Compound	Symmetry	System	Functional	Remark	Result
cubic BaZrO$_{3}$	Pm-3m	(100) surface, BaO termination above ZrO$_{2}$ and, on the other side, ZrO$_{2}$ termination above BaO	r2SCAN meta-GGA	-	surface energy γ̄ (mean of top and bottom surfaces) 1.17 J/m2; filled surface-state position with respect to the VB maximum 0.69 eV; tensile surface stress averaged over both faces and all in-plane directions 1.7 N/m
laitakarite (Bi$_{4}$Se$_{3}$)	-	(0001) surface, Bi termination above Bi and, on the other side, Se termination above Bi	r2SCAN+rVV10	-	surface energy γ̄ (mean of top and bottom surfaces) 0.21 J/m2; tensile surface stress averaged over both faces and all in-plane directions 0.7 N/m
Fe7Co	Im-3m	(211) surface, ending in Fe3Co over 4 Fe and, on the other side, ending in 4 Fe over Fe3Co	r2SCAN meta-GGA	-	surface energy γ̄ (mean of top and bottom surfaces) 2.66 J/m2; tensile surface stress averaged over both faces and all in-plane directions 2.5 N/m
Ti$_{3}$AlN (titanium aluminum nitride)	Cmcm	(001) surface, Ti termination above N and, on the other side, TiAl termination above Ti	r2SCAN meta-GGA	-	surface energy γ̄ (mean of top and bottom surfaces) 2.12 J/m2; tensile surface stress averaged over both faces and all in-plane directions 2.8 N/m
BaMnSb$_{2}$ (barium manganese antimonide)	I4/mmm	(001) surface, 2 Sb termination above Ba and, on the other side, Ba termination above Sb	r2SCAN+rVV10	-	surface energy γ̄ (mean of top and bottom surfaces) 1.13 J/m2; tensile surface stress averaged over both faces and all in-plane directions 0.9 N/m
intermetallic La$_{3}$Ag$_{2}$In$_{4}$	C2/m	(20-1) surface, La termination above Ag and, on the other side, Ag termination above LaIn	r2SCAN meta-GGA	-	surface energy γ̄ (mean of top and bottom surfaces) 0.98 J/m2; tensile surface stress averaged over both faces and all in-plane directions 0.3 N/m
intermetallic MgRh$_{6}$Al$_{5}$	Immm	(001) surface, Rh$_{2}$Al$_{2}$ termination above Rh$_{2}$Al$_{2}$ and, on the other side, MgRh$_{2}$Al termination above Rh$_{2}$Al$_{2}$	r2SCAN meta-GGA	-	surface energy γ̄ (mean of top and bottom surfaces) 2.09 J/m2; tensile surface stress averaged over both faces and all in-plane directions 2.5 N/m
HfZrN	P3m1	(10-10) surface, ending in half a plane of Zr over N and, on the other side, ending in half a plane of Zr over Hf	r2SCAN meta-GGA	-	surface energy γ̄ (mean of top and bottom surfaces) 2.34 J/m2; tensile surface stress averaged over both faces and all in-plane directions 1.5 N/m
intermetallic LaNiPtGa$_{2}$	P4/nmm	(001) surface, a half-occupied layer of La termination above Ga and, on the other side, a half-occupied layer of La termination above Pt	r2SCAN meta-GGA	-	surface energy γ̄ (mean of top and bottom surfaces) 1.41 J/m2; tensile surface stress averaged over both faces and all in-plane directions 1.1 N/m
spinel CuCr$_{2}$Se$_{4}$	-	(100) surface, Cr$_{2}$Se$_{4}$ termination above Cu and, on the other side, Cu termination above Cr$_{2}$Se$_{4}$	r2SCAN meta-GGA	-	surface energy γ̄ (mean of top and bottom surfaces) 0.66 J/m2; tensile surface stress averaged over both faces and all in-plane directions 0.3 N/m
C15 LaIr$_{2}$	-	(100) surface, La termination above 2 Ir and, on the other side, 2 Ir termination above La	r2SCAN meta-GGA	-	surface energy γ̄ (mean of top and bottom surfaces) 1.86 J/m2; tensile surface stress averaged over both faces and all in-plane directions 2.0 N/m
Ba$_{3}$Ti$_{4}$O$_{9}$ (barium titanium oxide)	C2	(100) surface, BaO termination above O and, on the other side, O termination above Ba	r2SCAN+U	The ionisation energy lies outside the usual range, so it may be wrong	surface energy γ̄ (mean of top and bottom surfaces) 0.77 J/m2; filled surface-state position with respect to the VB maximum 0.21 eV; tensile surface stress averaged over both faces and all in-plane directions 1.3 N/m
Cd1 S1 Se1 Zn1	P3m1	(10-12) surface, a half-occupied layer of S termination above Cd and, on the other side, a half-occupied layer of S termination above Zn	r2SCAN meta-GGA	-	surface energy γ̄ (mean of top and bottom surfaces) 0.71 J/m2; filled surface-state position with respect to the VB maximum 0.83 eV; tensile surface stress averaged over both faces and all in-plane directions 0.2 N/m
HfMoP (hafnium molybdenum phosphide)	P-62m	(11-20) surface, a half-occupied layer of Mo termination above Mo and, on the other side, a half-occupied layer of Mo termination above 3 P	r2SCAN meta-GGA	-	surface energy γ̄ (mean of top and bottom surfaces) 2.65 J/m2; tensile surface stress averaged over both faces and all in-plane directions 2.2 N/m
luzonite-type In$_{3}$GaAs$_{4}$	P-43m	(110) surface, InGaAs$_{2}$ termination above As and, on the other side, As termination above 2 In	r2SCAN+rVV10	-	surface energy γ̄ (mean of top and bottom surfaces) 0.71 J/m2; tensile surface stress averaged over both faces and all in-plane directions 0.6 N/m
double perovskite Ca$_{2}$InOsO$_{6}$	-	(001) surface, O termination above 2 Ca and, on the other side, 2 O termination above InOs	r2SCAN meta-GGA	-	surface energy γ̄ (mean of top and bottom surfaces) 1.39 J/m2; filled surface-state position with respect to the VB maximum 0.30 eV; tensile surface stress averaged over both faces and all in-plane directions 0.9 N/m
Y3Mg3RhPtCu	P-6	(0001) surface, ending in Y3Cu over Mg3RhPt and, on the other side, ending in Mg3RhPt over Y3Cu	r2SCAN meta-GGA	-	surface energy γ̄ (mean of top and bottom surfaces) 1.19 J/m2; tensile surface stress averaged over both faces and all in-plane directions 0.7 N/m
SrNiGe3	I4mm	(101) surface, ending in half a plane of Sr over Ge and Ni and, on the other side, ending in half a plane of Sr over Ge and Ge	r2SCAN meta-GGA	-	surface energy γ̄ (mean of top and bottom surfaces) 0.93 J/m2; tensile surface stress averaged over both faces and all in-plane directions 1.7 N/m
Ge2 La6 S14 Zn1	P3	(10-10) surface, a half-occupied layer of Zn termination above S	r2SCAN meta-GGA	-	surface energy γ̄ (mean of top and bottom surfaces) 0.64 J/m2; filled surface-state position with respect to the VB maximum 0.17 eV; tensile surface stress averaged over both faces and all in-plane directions 0.4 N/m
Ti4In3Al	P4/mmm	(100) surface, ending in In2Al (out of In3Al) over 4 Ti and, on the other side, ending in In (out of In3Al) over 4 Ti	r2SCAN meta-GGA	-	surface energy γ̄ (mean of top and bottom surfaces) 1.57 J/m2; tensile surface stress averaged over both faces and all in-plane directions 0.6 N/m
Cs3AlP2	P21/c	(100) surface, ending in Cs over Cs and Cs and, on the other side, ending in Cs over Cs and P	r2SCAN+rVV10	-	surface energy γ̄ (mean of top and bottom surfaces) 0.33 J/m2; filled surface-state position with respect to the VB maximum 0.27 eV; E$_{CBM}$ − E$_{SS}$ (lowest unoccupied surface state) 0.36 eV; tensile surface stress averaged over both faces and all in-plane directions 0.3 N/m
Y6Co2Zn	Immm	(101) surface, ending in Zn over YCo and, on the other side, ending in YCo over 2 Y	r2SCAN meta-GGA	-	surface energy γ̄ (mean of top and bottom surfaces) 1.16 J/m2; tensile surface stress averaged over both faces and all in-plane directions 0.8 N/m
intermetallic TiFeCoGa	F-43m	(111) surface, Ti termination above Co and, on the other side, Fe termination above Ga	r2SCAN meta-GGA	-	surface energy γ̄ (mean of top and bottom surfaces) 3.13 J/m2; tensile surface stress averaged over both faces and all in-plane directions 1.8 N/m
Ti$_{3}$Zn$_{3}$N (titanium zinc nitride)	Fd-3m	(111) surface, N (out of Zn$_{3}$N) termination above Zn and, on the other side, 3 Zn (out of Zn$_{3}$N) termination above Zn	r2SCAN meta-GGA	-	surface energy γ̄ (mean of top and bottom surfaces) 1.97 J/m2; tensile surface stress averaged over both faces and all in-plane directions 0.6 N/m
C15 NbCo2	Fd-3m	(110) surface, ending in NbCo over Co and, on the other side, ending in Co over NbCo	r2SCAN meta-GGA	-	surface energy γ̄ (mean of top and bottom surfaces) 2.78 J/m2; tensile surface stress averaged over both faces and all in-plane directions 1.8 N/m
intermetallic Ir$_{3}$Sn$_{7}$	Im-3m	(100) surface, 2 Sn (out of IrSn$_{4}$) termination above 2 Sn and, on the other side, IrSn$_{2}$ (out of IrSn$_{4}$) termination above Ir$_{4}$Sn$_{4}$	r2SCAN meta-GGA	-	surface energy γ̄ (mean of top and bottom surfaces) 0.89 J/m2; tensile surface stress averaged over both faces and all in-plane directions 1.4 N/m
intermetallic Y$_{5}$MgCu$_{4}$	P4/mmm	(100) surface, MgCu$_{4}$ termination above 5 Y and, on the other side, 5 Y termination above MgCu$_{4}$	r2SCAN meta-GGA	-	surface energy γ̄ (mean of top and bottom surfaces) 1.38 J/m2; tensile surface stress averaged over both faces and all in-plane directions 0.8 N/m